crystal & space group & case & theory & remark & result \\
\hline
PbNbS2 & P6_3/mmc, no. 194 & - & r²SCAN & - & energy above hull 0.0 meV/atom; cohesive energy 4.84 eV/atom; states at Fermi level 0.30 per eV per atom; unenhanced Sommerfeld coefficient 2.84 mJ/(mol K²); density 6.85 g/cm³; formation energy with spin-orbit coupling -1.036 eV/atom \\
MnNi5Ga6 & Immm & - & PBEsol+DMFT & not the ground state & electronic heat capacity coefficient γ 42.49 mJ/(mol K²) \\
VCu4ZnAl2 & P4/mmm, no. 123 & - & r²SCAN & - & energy above hull 69 meV/atom; cohesive energy 3.76 eV/atom; states at Fermi level 0.28 per eV per atom; unenhanced Sommerfeld coefficient 5.36 mJ/(mol K²); density 6.85 g/cm³ \\
HfMoCo4 & F-43m & - & r²SCAN & - & energy above hull 93 meV/atom; cohesive energy 5.23 eV/atom; states at Fermi level 0.91 per eV per atom; unenhanced Sommerfeld coefficient 12.84 mJ/(mol K²); density 10.78 g/cm³; formation energy with spin-orbit coupling -0.080 eV/atom \\
huanghoite (BaCe(CO3)2F) & - & - & r2SCAN+U & - & isochoric heat capacity (50 K) 50 J/(mol K); isochoric heat capacity (100 K) 107 J/(mol K); isochoric heat capacity (200 K) 158 J/(mol K); isochoric heat capacity (298 K) 185 J/(mol K); isochoric heat capacity (600 K) 232 J/(mol K); isochoric heat capacity (1000 K) 255 J/(mol K) \\
Ba2YZrO6 & Fm-3m, no. 225 & - & r²SCAN & - & energy above hull 92 meV/atom; cohesive energy 6.37 eV/atom; states at Fermi level 0.50 per eV per atom; unenhanced Sommerfeld coefficient 11.9 mJ/(mol K²); density 5.70 g/cm³ \\
ScRu2P2 & I4/mmm & - & PBEsol+DMFT & - & electronic heat capacity coefficient γ 4.390 mJ/(mol K²) \\
Ru2CoAl2 & I4/mmm, no. 139 & - & PBEsol+DMFT & - & electronic heat capacity coefficient γ 58.15 mJ/(mol K²) \\
Zr2PdSb3 & P-4m2, no. 115 & - & r²SCAN & - & energy above hull 87 meV/atom; cohesive energy 4.52 eV/atom; states at Fermi level 0.45 per eV per atom; unenhanced Sommerfeld coefficient 6.36 mJ/(mol K²); density 8.04 g/cm³; formation energy with spin-orbit coupling -0.667 eV/atom \\
a-Zr0.6Hf0.25Al0.15O1.925 & - & - & r2SCAN+rVV10 & a learned potential made the glass & vibrational entropy at 300 K 2.20 k_B per atom; zero-point energy 71.0 meV/atom \\
K2Cu2VTe4 & C222, no. 21 & - & r2SCAN+rVV10 & - & energy above hull 0.0 meV/atom; cohesive energy 3.43 eV/atom; states at Fermi level 0.29 per eV per atom; unenhanced Sommerfeld coefficient 6.21 mJ/(mol K²); density 4.98 g/cm³; formation energy with spin-orbit coupling -0.638 eV/atom \\
Co2Ga3 & P-3m1, no. 164 & - & PBEsol+DMFT & - & electronic heat capacity coefficient γ 16.180 mJ/(mol K²) \\
amorphous Ni0.5Mo0.32W0.18 alloy & - & - & r²SCAN & a learned potential made the glass; some cells are partly ordered & vibrational entropy at 300 K 3.94 k_B per atom; zero-point energy 32.6 meV/atom \\
Rb2NaAlAs2 & Ibam, no. 72 & - & r2SCAN+rVV10 & - & vibrational entropy (50 K) 36.6 J/(mol K); vibrational entropy (100 K) 94.8 J/(mol K); vibrational entropy (200 K) 178.8 J/(mol K); vibrational entropy (298 K) 234.6 J/(mol K); vibrational entropy (600 K) 336.0 J/(mol K); vibrational entropy (1000 K) 412.2 J/(mol K) \\
orthorhombic PrScO3 & - & element: O & harmonic phonons in HSE06 (as a correction to r2SCAN's) & - & ratio of the lowest phonon gap's upper edge to its lower (1 if there is no gap) by HSE06 1.02; zero-point energy by HSE06 60.4 meV per atom; vibrational entropy at 298 K by HSE06 102.0 J/(mol K); harmonic heat capacity at 298 K by HSE06 99.5 J/(mol K); mean frequency of O's phonons by HSE06 395 cm⁻¹; mean force constant of O by HSE06 166 N/m \\
CuNi2Se4 & Fd-3m, no. 227 & - & r²SCAN & - & energy above hull 0.0 meV/atom; cohesive energy 3.67 eV/atom; states at Fermi level 0.46 per eV per atom; unenhanced Sommerfeld coefficient 7.63 mJ/(mol K²); density 6.45 g/cm³ \\
RhNiP & P4/nmm, no. 129 & - & PBEsol+DMFT & - & electronic heat capacity coefficient γ 0.993 mJ/(mol K²) \\
Mg14ZrBi & P-6m2, no. 187 & - & r²SCAN & - & energy above hull 75 meV/atom; cohesive energy 2.00 eV/atom; states at Fermi level 0.46 per eV per atom; unenhanced Sommerfeld coefficient 17.4 mJ/(mol K²); density 2.90 g/cm³; formation energy with spin-orbit coupling -0.003 eV/atom \\
NiPtGe4 & P2/m & 1 + 1 superlattice & PBEsol+DMFT & - & electronic heat capacity coefficient γ 5.694 mJ/(mol K²) \\
K3Ni2F7 & I4/mmm, no. 139 & - & r2SCAN+U & - & vibrational entropy (50 K) 22 J/(mol K); vibrational entropy (100 K) 92 J/(mol K); vibrational entropy (200 K) 229 J/(mol K); vibrational entropy (298 K) 330 J/(mol K); vibrational entropy (600 K) 527 J/(mol K); vibrational entropy (1000 K) 677 J/(mol K) \\
ScHf5C6 & C2/m, no. 12 & - & r²SCAN & - & energy above hull 21 meV/atom; cohesive energy 7.78 eV/atom; states at Fermi level 0.23 per eV per atom; unenhanced Sommerfeld coefficient 6.5 mJ/(mol K²); density 11.17 g/cm³; formation energy with spin-orbit coupling -0.984 eV/atom \\
BaAg2VSeS3 & P1, no. 1 & - & r²SCAN & - & vibrational entropy (50 K) 64.0 J/(mol K); vibrational entropy (100 K) 140.8 J/(mol K); vibrational entropy (200 K) 249.6 J/(mol K); vibrational entropy (298 K) 321.6 J/(mol K); vibrational entropy (600 K) 456.8 J/(mol K); vibrational entropy (1000 K) 557.6 J/(mol K) \\
PdSe2 & Pa-3, no. 205 & - & PBEsol+DMFT & - & electronic heat capacity coefficient γ 5.040 mJ/(mol K²) \\
Ca3Ni2O7 & Cmc2_1, no. 36 & - & r2SCAN+U & - & energy above hull 76 meV/atom; states at Fermi level 0.14 per eV per atom; unenhanced Sommerfeld coefficient 3.8 mJ/(mol K²); density 4.42 g/cm³ \\
Ti6Co2Ni & Fmmm, no. 69 & - & r²SCAN & - & energy above hull 17 meV/atom; cohesive energy 4.95 eV/atom; states at Fermi level 0.71 per eV per atom; unenhanced Sommerfeld coefficient 15.03 mJ/(mol K²); density 5.92 g/cm³ \\
Pt4NiCd & P4/mmm, no. 123 & - & PBEsol+DMFT & - & electronic heat capacity coefficient γ 29.256 mJ/(mol K²) \\
Ba3SbO & Pm-3m, no. 221 & - & r2SCAN+rVV10 & - & energy above hull 29 meV/atom; cohesive energy 4.27 eV/atom; states at Fermi level 0.51 per eV per atom; unenhanced Sommerfeld coefficient 6.05 mJ/(mol K²); density 5.89 g/cm³; formation energy with spin-orbit coupling -1.807 eV/atom \\
W2NiP3 & C2/m, no. 12 & - & PBEsol+DMFT & - & electronic heat capacity coefficient γ 5.904 mJ/(mol K²) \\
Nb2MoMn & Pmma & - & r²SCAN & - & energy above hull 67 meV/atom; cohesive energy 5.45 eV/atom; states at Fermi level 0.58 per eV per atom; unenhanced Sommerfeld coefficient 5.48 mJ/(mol K²); density 8.71 g/cm³ \\
amorphous Zr50Bi40Nb10 oxide & - & - & r2SCAN+rVV10 & a learned potential made the glass & vibrational entropy at 300 K 2.73 k_B per atom; zero-point energy 61.2 meV/atom \\
BaPt4CuSn2 & R-3m, no. 166 & - & r²SCAN & - & energy above hull 95 meV/atom; cohesive energy 4.96 eV/atom; states at Fermi level 0.40 per eV per atom; unenhanced Sommerfeld coefficient 7.52 mJ/(mol K²); density 12.26 g/cm³; formation energy with spin-orbit coupling -0.520 eV/atom \\
Co4PtGe4 & I4/mmm & - & PBEsol+DMFT & - & electronic heat capacity coefficient γ 32.778 mJ/(mol K²) \\